r2SCAN+rVV10 run on Ba8Pd3As [R-3m] finished: mean Bader basin volume (Ba) = 47.6 Å³, mean Bader basin volume (Pd) = 44.7 Å³, mean Bader basin volume (As) = 46.4 Å³
r²SCAN run on Pt4Sb [Imma] finished: mean Bader basin volume (Pt) = 17.2 Å³, mean Bader basin volume (Sb) = 15.2 Å³
r2SCAN+rVV10 run on BeSn2Br6 [C2/c] finished: mean Bader basin volume (Be) = 2.2 Å³, mean Bader basin volume (Sn) = 28.0 Å³, mean Bader basin volume (Br) = 36.3 Å³
r2SCAN+rVV10 run on Ba7B4S13 [C2/c] finished: mean Bader basin volume (Ba) = 26.3 Å³, mean Bader basin volume (B) = 4.3 Å³, mean Bader basin volume (S) = 31.9 Å³
r²SCAN run on LuFe6Ga6 [Immm] finished: mean Bader basin volume (Lu) = 14.0 Å³, mean Bader basin volume (Fe) = 12.6 Å³, mean Bader basin volume (Ga) = 15.4 Å³
r²SCAN run on Pd3GeBi2 [Cmc21] finished: mean Bader basin volume (Pd) = 18.7 Å³, mean Bader basin volume (Ge) = 15.8 Å³, mean Bader basin volume (Bi) = 25.0 Å³
r2SCAN+rVV10 run on (C4N2S6F4)(AsF6)2 [P-1] finished: mean Bader basin volume (C) = 5.6 Å³, mean Bader basin volume (As) = 5.0 Å³, mean Bader basin volume (N) = 15.4 Å³, mean Bader basin volume (S) = 20.2 Å³, mean Bader basin volume (F) = 14.3 Å³
r²SCAN run on GdLu3S6 [P21/m] finished: mean Bader basin volume (Gd) = 16.6 Å³, mean Bader basin volume (Lu) = 13.8 Å³, mean Bader basin volume (S) = 27.4 Å³